First-principles data

| crystal | space group | case | functional | remark | result |
|---|---|---|---|---|---|
| niobium diphosphide (10-1) | C2/m | P-terminated, with P and Nb beneath | DFT (r2SCAN) | - | surface energy σ 1.2 J/m² |
| Ba₂AlNpS₆ | Fm-3m | - | DFT (r2SCAN) | - | Np local moment 2.35 μ_B; S local moment -0.08 μ_B |
| Ca6AlSb2 | P-62m | - | r2SCAN+rVV10 | - | shear modulus G 20.1 GPa; modulus of elasticity in tension 51.0 GPa; Poisson's ratio σ 0.27; density 3.02 g/cm^3; bulk modulus of elasticity 36.7 GPa; Ranganathan–Ostoja-Starzewski anisotropy index 0.86 |
| RhPtZnCd | Pmmm | - | DFT (r2SCAN) | - | near-Fermi-level density of states (DOS, window half-width ≈ 0.2 eV) 0.259 states/eV per atom; orientationally averaged unscreened plasma frequency 5.441 eV; orientationally averaged ρλ figure of merit 14.67 10⁻¹⁶ Ω m² |
| MnO2 | I4/m | - | r2SCAN+U | - | B/G 2.73; longitudinal speed of sound 6.97 km s⁻¹; transverse speed of sound 3.46 km s⁻¹; Debye-averaged speed of sound 3.88 km s⁻¹; Debye temp. 515 K; minimum lattice thermal conductivity κ_min 1.5 W/mK |
| La₃WO₆(BO₃) | P6₃ | (11-20) facet, La-terminated, with La and 2 O beneath | DFT (r2SCAN) | - | surface energy σ 1.0 J/m² |
| SrCaLaBiO₆ | Pc | - | hybrid DFT (HSE06) | - | theoretical bandgap 4.1 eV |
| C2H12N2O7P2 | P-1 | - | r2SCAN+rVV10 | - | conduction-band effective mass 0.76 m0 |
| RbCeBr₅ | C2/c | - | r2SCAN+rVV10 | - | theoretical bandgap 1.2 eV |
| Ag₂CoAlF₇ | P-1 | - | r2SCAN+U | - | effective density of states in the valence band at room temperature 5.5e+20 per cm³; valence-band separation Ev1 − Ev2 within the VBM spin channel 0.02 eV; energy spacing ΔE between the α- and β-spin valence-band tops 0.01 eV |
| CsLiS | P63/mmc | - | DFT (PBEsol) | - | Hill-averaged shear modulus GH 17.50 GPa; Hill-averaged Young's modulus 43.03 GPa; elastic tensor component C11 50.70 GPa; elastic tensor component C12 15.13 GPa; elastic tensor component C13 13.67 GPa |
| MgIn₈ | I4/mmm | copper on the magnesium site, 1 in 4 | SOGGA | doubtful: it includes the strain energy of another functional's geometry | substitutional energy 1.0 eV |
| MgZr₃Pt₂AuAl₂ | Amm2 | - | TM | doubtful: it includes the strain energy of another functional's geometry | E_f -0.7 eV/atom |
| LaNiRu | Imma | - | DFT (r2SCAN) | - | net magnetic moment μ 0.0 μB per atom |
| ThSn₂F₈ | C2/m | - | r2SCAN+rVV10 | - | E_f -3.3 eV/atom |
| BaCuZn2 | R-3m | - | DFT (r2SCAN) | - | density 5.862 g/cm^3; average nearest-neighbor distance 2.720 Å; a-axis length 4.317 Å; cell parameter along the c axis 17.46 Å; closest interatomic contact involving copper 2.524 Å |
| lead selenite | P2₁/c | - | DFT (r2SCAN) | - | O 2p orbital occupancy per atom 4.9; DOS-weighted average of E − E_VBM over occupied O 2p states -2.71 eV |
| La₆As₂PSe₃ | C2/m | - | r2SCAN+rVV10 | metallic, and in good metals electrons carry most of the heat | B/G 1.77; longitudinal speed of sound 4.64 km s⁻¹; transverse speed of sound 2.63 km s⁻¹; Debye-averaged speed of sound 2.93 km s⁻¹; Debye temp. 285 K; minimum lattice thermal conductivity κ_min 0.59 W/mK |
| MnGaNbO₆ | P4₂nm | at 600 K | r2SCAN+U | - | grain-interior phonon thermal conductivity parallel to a at 100 nm grain size 3.7 W/mK; κL ∥ b (within one 100 nm grain) 3.7 W/mK; c-axis κph within one 100 nm crystallite 3.8 W/mK |
| Ta₃NbC₂N₂ | P3m1 | - | MS-B86bl | - | near-Fermi-level density of states (DOS, window half-width ≈ 0.4 eV) 0.566 states/eV per atom |
| KLi6IrO6 | R-3m | neutral Ir-on-Li antisite, 28-atom cell, from the pure elements | MACE-MPA-0 (machine-learned potential) | - | formation enthalpy 5.0 eV |
| AcGe₃ (0001) | P6₃/mmc | - | DFT (r2SCAN) | - | surface energy σ 0.5 J/m² |
| RaInIO₆ | P312 | - | DFT (r2SCAN) | - | theoretical direct gap Eg^dir 2.87 eV; theoretical Eg^SOC 2.77 eV |
| Bi3(TeO6)(BO3) | P63 | - | r2SCAN shifted to the HSE06 gap + SOC | - | photon energy hν at the 1 per micron onset of direct absorption 3.71 eV; theoretical energy difference ΔE (absorption onset minus band gap) 0.13 eV; photon energy hν at the 10 per micron onset of direct absorption 4.01 eV; direct-transition absorption coefficient α(589 nm) 0.00 per μm; ideal PCE at 0.5 μm absorber thickness (direct transitions only) 0.5 % |
| Cs2CdSe2 | Ibam | - | DFT (r2SCAN) | - | theoretical bandgap 2.5 eV |
| Sc₆Sb₃AsSe₂ | C2/m | - | DFT (r2SCAN) | - | Drude plasma frequency 3.69 eV; root mean square (RMS) electron velocity on the Fermi surface 5.82 ×10⁵ m/s; ρ0λ product 21.3 ×10⁻¹⁶ Ω m²; lowest plasma frequency ωp 3.54 eV; largest principal plasma frequency 3.77 eV; product of resistivity and electron mean free path along the most favourable axis 20.4 ×10⁻¹⁶ Ω m² |
| lithium manganese sulfate | P2₁/c | - | r2SCAN+U | - | net magnetic moment μ 0.0 μB per atom |
| CsCu₂Se₂ | I4/mmm | - | DFT (r2SCAN) | - | polarization contrast in reflectance at 555 nm 10 points |
| SiAs₄Te₇ | P-3m1 | - | r2SCAN + SOC | The undoped crystal's own electrons and holes change the coefficient by 10 μV/K or more up to 10¹⁹ per cm³ at 300 K, up to 10²⁰ at 600 K and up to 10²⁰ at 900 K, and the second set's often at heavier doping and lower temperature too. Those values, of which some even have their sign reversed, hang on the gap, and on giving electrons and holes the same relaxation time. r2SCAN usually makes a gap too narrow. HSE06 gives these bands a gap of 0.17 eV | undoped conductivity σ along lattice vector a divided by scattering time τ at room temperature 1.4 ×10¹⁸ per Ω m s |
| Rb2Ag2ThS4 | C2/m | on the lattice of K2Ag2ThS4 | DFT (PBEsol) | - | theoretical bandgap 1.4 eV |
| cubic TiC(100) on cubic PbTiO₃(100) | - | - | r2SCAN+rVV10 | this method failed a lab check: work of separation | work of separation (WoS) 1.30 J/m² |
| SnO2 | P42/mnm | Be migration by the interstitial mechanism, rutile, charge +2 | hybrid DFT (HSE06) | - | migration barrier Em in the [0 0 1] direction 0.78 eV |